Simulation summary

Calculations on the cubic Laves phase NdMg₂(100)/A15 Cr₃Si(100) interface with r2SCAN+rVV10 yield an interface separation energy of 3.00 J m⁻², a shortest interfacial contact distance of 2.74 Å and a contact potential difference (CPD) of -1.72 eV.
With r2SCAN+rVV10, we obtain for the cubic Mo₃Ge(111)/ζ-Fe2N-type W₂C(101) interface an interface separation energy of 5.40 J m⁻², a shortest interfacial contact distance of 2.10 Å and a contact potential difference (CPD) of -0.27 eV.
Calculations on the tetragonal BaCu₂O₂(001)/tetragonal ZnSnAs₂(100) interface with r2SCAN+rVV10 yield an interface separation energy of 1.39 J m⁻², a shortest interfacial contact distance of 1.95 Å and a dipole potential step across the interface of -1.24 eV.
With r2SCAN+rVV10, we obtain for Pbca PdSe2(001) on I4/mmm Ba2ZnN2(001) an interface separation energy of 0.78 J m⁻², a shortest interfacial contact distance of 3.33 Å and a dipole potential step across the interface of 3.36 eV.
With r2SCAN+rVV10, we obtain for R-3c Al2O3(0001) on R-3m LiCoO2(0001) an interface separation energy of 2.35 J m⁻², a shortest interfacial contact distance of 1.94 Å and a dipole potential step across the interface of 3.79 eV.
Calculations on Fm-3m CdF2(111) on P63/mmc BN(0001) with r2SCAN+rVV10 yield an interface separation energy of 0.342 J m⁻², a shortest interfacial contact distance of 2.88 Å and a dipole potential step across the interface of 0.429 eV.
Calculations on the body-centered cubic K(110)/cubic Laves phase YRh₂(111) interface, fit 4 with r2SCAN+rVV10 yield an interface separation energy of 1.01 J m⁻², a shortest interfacial contact distance of 3.15 Å and a contact potential difference (CPD) of -0.968 eV.
Calculations on the rhombohedral LaAlO₃(0001)/cubic K₂Pt(111) interface with r2SCAN+rVV10 yield an interface separation energy of 0.928 J m⁻², a shortest interfacial contact distance of 2.63 Å and a dipole potential step across the interface of 0.934 eV.
With r2SCAN+rVV10, we obtain for P-3m1 La2O3(0001) on P63/mmc BN(0001) an interface separation energy of 0.38 J m⁻², a shortest interfacial contact distance of 3.03 Å and a dipole potential step across the interface of 0.39 eV.
Calculations on the hexagonal LaCu₂(10-10)/orthorhombic LaYO₃(100) interface with r2SCAN+rVV10 (remark: this method failed a lab check: work of separation) yield an interface separation energy of 1.56 J m⁻².
Calculations on the orthorhombic Cd₂GeAs₄(001)/cubic SrTe(100) interface with r2SCAN+rVV10 yield an interface separation energy of 0.356 J m⁻², a shortest interfacial contact distance of 3.01 Å and a dipole potential step across the interface of 0.926 eV.
With r2SCAN+rVV10, we obtain for the rhombohedral Ba₃As₂O₈(0001)/rhombohedral Bi₂Se₃(0001) interface an interface separation energy of 0.25 J m⁻², a shortest interfacial contact distance of 3.36 Å and a dipole potential step across the interface of -0.39 eV.
Calculations on the tetragonal Cr₅B₃(101)/orthorhombic NbB(010) interface with r2SCAN+rVV10 yield an interface separation energy of 5.26 J m⁻², a shortest interfacial contact distance of 1.83 Å and a contact potential difference (CPD) of 0.74 eV.
With r2SCAN+rVV10, we obtain for the hexagonal MoSe₂(0001)/orthorhombic CsO(010) interface an interface separation energy of 0.386 J m⁻², a shortest interfacial contact distance of 3.21 Å and a dipole potential step across the interface of 1.81 eV.
With r2SCAN+rVV10, we obtain for the tetragonal CoPt(001)/cubic Fe(100) interface an interface separation energy of 4.34 J m⁻², a shortest interfacial contact distance of 2.28 Å and a contact potential difference (CPD) of 0.89 eV.
Calculations on the tetragonal CdZnTe₂(100) [zincblende (110)]/cubic K₂O(110) interface with r2SCAN+rVV10 yield an interface separation energy of 1.12 J m⁻², a shortest interfacial contact distance of 1.88 Å and a dipole potential step across the interface of 3.25 eV.